According to r²SCAN, SrCu4As3 [P4/mmm, No. 123] has an energy above hull of 14 meV/atom, a cohesive energy of 3.62 eV/atom, a states at Fermi level of 0.31 per eV per atom, an unenhanced Sommerfeld coefficient of 5.84 mJ/(mol K²) and a density of 6.80 g/cm³.
According to r²SCAN, SrLa4Ag5 [P4/mmm, No. 123] has an energy above hull of 16 meV/atom, a cohesive energy of 3.44 eV/atom, a states at Fermi level of 0.73 per eV per atom, an unenhanced Sommerfeld coefficient of 17.1 mJ/(mol K²) and a density of 6.97 g/cm³.
According to PET-MAD, harmonic, on a structure that the potential relaxed and DFT didn't, CoSnGe [P4/nmm] has a ratio of the lowest phonon gap's upper edge to its lower (1 if there is no gap) by a learned potential of 1, a zero-point energy by a learned potential of 28.6 meV per atom and a vibrational entropy at 298 K by a learned potential of 104.4 J/(mol K).
At the r²SCAN level, PbAl3(BO3)4 [R32, No. 155] shows an energy above hull of 21 meV/atom, a cohesive energy of 6.30 eV/atom, a states at Fermi level of 0.11 per eV per atom, an unenhanced Sommerfeld coefficient of 5.2 mJ/(mol K²), a density of 4.75 g/cm³ and a formation energy with spin-orbit coupling of -2.663 eV/atom.
At the GGA-PBEsol level, BeCu2GeS4 [I-42m, No. 121] shows a lowest optical phonon at the zone centre (negative if imaginary) of 98.86 cm⁻¹, a mean linear thermal expansion coefficient at 300 K of 7.788 10⁻⁶/K, a mean Grüneisen parameter at 300 K of 0.995, a heat capacity at constant pressure at 300 K of 173.28 J/(mol K) and an entropy at 298.15 K of 208.96 J/(mol K).
At the r²SCAN level, CaPtCuSi2 [I-4m2, No. 119] shows an energy above hull of 13 meV/atom, a cohesive energy of 4.91 eV/atom, a states at Fermi level of 0.42 per eV per atom, an unenhanced Sommerfeld coefficient of 4.95 mJ/(mol K²), a density of 7.04 g/cm³ and a formation energy with spin-orbit coupling of -0.707 eV/atom.
According to r²SCAN, SrAgAs [P21/m, No. 11] has an energy above hull of 49 meV/atom, a cohesive energy of 3.39 eV/atom, a states at Fermi level of 0.001 per eV per atom, an unenhanced Sommerfeld coefficient of 0.009 mJ/(mol K²) and a density of 6.28 g/cm³.
At the r²SCAN level, HfPdSi [Pnma, No. 62] shows an energy above hull of 0.0 meV/atom, a cohesive energy of 6.02 eV/atom, a states at Fermi level of 0.06 per eV per atom, an unenhanced Sommerfeld coefficient of 0.42 mJ/(mol K²), a density of 10.81 g/cm³ and a formation energy with spin-orbit coupling of -0.978 eV/atom.